According to DFT (r2SCAN), C2ScTa (space group R-3m, rhombohedral) has a mean Bader basin volume (Sc) of 8.9 Å³, a mean Bader basin volume (Ta) of 10.8 Å³ and a mean Bader basin volume (C) of 13.5 Å³.